Calculated properties

According to r2SCAN+rVV10, ThAuCsSe$_{3}$ [Cmcm, #63] has an electron effective mass m$_{e}$* along the a direction of 0.63 mₑ, an electron m* (∥ b) of 1.5 mₑ and an electron effective mass along c of 1.9 mₑ.

According to r2SCAN+rVV10, Bi$_{2}$SrBa$_{2}$ [Cmc2$_{1}$, #36] has an electron effective mass m$_{e}$* along the a direction of 0.20 mₑ, an electron effective mass along c of 0.58 mₑ and an electron m* (∥ b) of 0.71 mₑ.

According to DFT (r2SCAN), PbAlSbO6 [P-31c] has an in-plane (ab) electron effective mass of 0.22 mₑ and an electron effective mass along c of 0.18 mₑ.

According to r2SCAN+rVV10, YAgRbCl$_{5}$ [C2/c, #15] has an electron effective mass along a direction 11° from [101] of 0.52 mₑ, an electron m* (∥ b) of 0.72 mₑ and an electron effective mass along a direction 20° from [10$\bar{1}$] of 1.1 mₑ.

At the r2SCAN+rVV10 level, Tl3Tb2HoSe6 [C2/m] shows an electron effective mass m$_{e}$* along the a direction of 0.51 mₑ, an electron m* (∥ b) of 0.51 mₑ and an effective electron mass along c* of 3.8 mₑ.

At the r2SCAN+rVV10 level, NaKCs$_{2}$Te$_{2}$ [Ibam, #72] shows an electron m* (∥ b) of 0.26 mₑ, an electron effective mass m$_{e}$* along the a direction of 0.27 mₑ and an electron effective mass along c of 0.28 mₑ.

According to DFT (r2SCAN), CaB$_{4}$Se$_{7}$ [Pmn2$_{1}$, #31] has an electron effective mass m$_{e}$* along the a direction of 0.29 mₑ, an electron effective mass along c of 1.2 mₑ and an electron m* (∥ b) of 4.3 mₑ.

At the r2SCAN+rVV10 level, FeFr$_{2}$S$_{2}$ [Ibam, #72] shows an electron effective mass along c of 0.53 mₑ, an electron m* (∥ b) of 2.2 mₑ and an electron effective mass m$_{e}$* along the a direction of 2.7 mₑ.

At the r2SCAN+rVV10 level, BaNa$_{2}$OTe [P4/mmm, #123] shows an in-plane (ab) electron effective mass of 0.28 mₑ and an electron effective mass along c of 2.6 mₑ.

According to DFT (r2SCAN), dibismuth trisulfate [P2$_{1}$/c, #14] has an electron effective mass along a direction 2° from [10$\bar{1}$] of 1.4 mₑ, an electron m* (∥ b) of 2.5 mₑ and an effective mass of conduction electrons along a direction inclined 23° to the reciprocal lattice vector a* of 3.8 mₑ.

According to r2SCAN+rVV10, Ga$_{2}$SrI$_{6}$ [R3, #146] has an in-plane (ab) electron effective mass of 0.91 mₑ.

According to r2SCAN+U+rVV10, VCs$_{2}$IBr$_{5}$ [I4mm, #107] has an in-plane (ab) electron effective mass of 1.7 mₑ and an electron effective mass along c of 3.6 mₑ.

According to r2SCAN+rVV10, Ca$_{3}$SrBa$_{2}$Te$_{6}$ [C2/m, #12] has an electron effective mass at 3° from the c axis of 0.35 mₑ, an electron m* (∥ b) of 0.36 mₑ and an effective mass of conduction electrons along a direction inclined 3° to the reciprocal lattice vector a* of 0.43 mₑ.

According to DFT (r2SCAN), NpNa$_{5}$O$_{4}$ [C2/m, #12] has an electron m* (∥ b) of 0.31 mₑ, an electron effective mass in a direction tilted 17 degrees from the a axis of 4.1 mₑ and a m$_{e}$* (17° from c*) of 5.6 mₑ.

At the DFT (r2SCAN) level, Sc$_{3}$DyLi$_{4}$Se$_{8}$ [R$\bar{3}$m, #166] shows an in-plane (ab) electron effective mass of 0.59 mₑ and an electron effective mass along c of 0.92 mₑ.

According to r2SCAN+U, MnSrF$_{5}$ [C2/c, #15] has an electron m* (∥ b) of 3.0 mₑ.

At the r2SCAN+rVV10 level, Zr(NH2)2F2 [C2/m] shows an electron m* (∥ b) of 0.42 mₑ and an electron effective mass along a direction 29° from [101] of 4.1 mₑ.

At the r2SCAN+U+rVV10 level, CrGdCl$_{6}$ [C2, #5] shows an electron effective mass along a direction 6° from [101] of 1.9 mₑ, an electron m* (∥ b) of 7.2 mₑ and an electron effective mass along a direction 4° from [10$\bar{1}$] of 36 mₑ.

At the DFT (r2SCAN) level, Hf3Ni4Sb4 [I-42m] shows an in-plane (ab) electron effective mass of 1.2 mₑ and an electron effective mass along c of 0.46 mₑ.

According to r2SCAN+rVV10, Rb6AlSb3 [P21/m] has a m$_{e}$* (⊥ bc) of 0.19 mₑ, an electron effective mass along c of 0.22 mₑ and an electron m* (∥ b) of 0.45 mₑ.

According to r2SCAN+rVV10, ZnLi$_{2}$Se$_{2}$ [P3m1, #156] has an in-plane (ab) electron effective mass of 0.16 mₑ and an electron effective mass along c of 0.24 mₑ.

At the r2SCAN+rVV10 level, C$_{14}$H$_{8}$S$_{2}$ [P2$_{1}$/c, #14] shows an electron effective mass in a direction tilted 2 degrees from the a axis of 1.2 mₑ, a m$_{e}$* (2° from c*) of 6.2 mₑ and an electron m* (∥ b) of 13 mₑ.

According to r2SCAN+rVV10, C$_{12}$H$_{21}$NO [P$\bar{1}$, #2] has an electron effective mass along a direction 2° from [1$\bar{1}$0] of 2.0 mₑ and an electron effective mass along a direction 11° from [110] of 3.1 mₑ.

At the DFT (r2SCAN) level, SnCaRb$_{2}$O$_{4}$ [I$\bar{4}$, #82] shows an in-plane (ab) electron effective mass of 0.46 mₑ and an electron effective mass along c of 0.45 mₑ.